At the LDA level, RbLiWO<sub>4</sub> (space group #82) (-1.2% uniaxial deformation along [001]) shows a calculated minimum direct energy gap of 5.134 eV. According to r²SCAN0, Sc2C2N4O (space group C2/c) has a calculated minimum direct energy gap of 5.327 eV.